First-principles data

Calculations on intermetallic Hf2Ni6Pt (C2/m) with r²SCAN yield an electronic density of states at the Fermi level N(E_F) of 0.75 per eV per atom.
Calculations on intermetallic La2RuAg (P4/mmm) with r²SCAN yield an electronic density of states at the Fermi level N(E_F) of 0.69 per eV per atom.
Calculations on intermetallic SrAg3Au (Cmcm) with r²SCAN yield an electronic density of states at the Fermi level N(E_F) of 0.40 per eV per atom.
With r²SCAN, we obtain for Ta6RhPt (Pm-3) an electronic density of states at the Fermi level N(E_F) of 0.73 per eV per atom.
Calculations on intermetallic Zr3Ir2AuAl3 (P-62m) with r²SCAN yield an electronic density of states at the Fermi level N(E_F) of 0.33 per eV per atom.
Calculations on intermetallic CaCdPb (P-62m) with r²SCAN yield an electronic density of states at the Fermi level N(E_F) of 0.18 per eV per atom.
With r²SCAN, we obtain for intermetallic Ti6NbMo2 (P-3m1) an electronic density of states at the Fermi level N(E_F) of 1.01 per eV per atom.
Calculations on intermetallic Sr2ZnIn2 (C2/m) with r²SCAN yield an electronic density of states at the Fermi level N(E_F) of 0.69 per eV per atom.
With r²SCAN, we obtain for Ti2Pt2InAl (P-6m2) an electronic density of states at the Fermi level N(E_F) of 0.54 per eV per atom.
Calculations on Ba3Pd9SbP2 (P-3m1) with r²SCAN yield an electronic density of states at the Fermi level N(E_F) of 0.54 per eV per atom.
With r²SCAN, we obtain for MgHfPt2Al2 (P-3m1) an electronic density of states at the Fermi level N(E_F) of 0.41 per eV per atom.
Calculations on intermetallic ScPd9Zn2 (P4/mmm) with r²SCAN yield an electronic density of states at the Fermi level N(E_F) of 0.96 per eV per atom.
Calculations on intermetallic Sr2CoRh2 (Immm) with r²SCAN yield an electronic density of states at the Fermi level N(E_F) of 0.57 per eV per atom.
Calculations on HfFeAl4 (Pmma) with r²SCAN yield an electronic density of states at the Fermi level N(E_F) of 0.35 per eV per atom.
With r2SCAN+rVV10, we obtain for Cs1 Se1 Te1 Tl2 (P2_1/m) an electronic density of states at the Fermi level N(E_F) of 0.15 per eV per atom.
With r²SCAN, we obtain for intermetallic Ti2RhPt6 (C2/m) an electronic density of states at the Fermi level N(E_F) of 0.72 per eV per atom.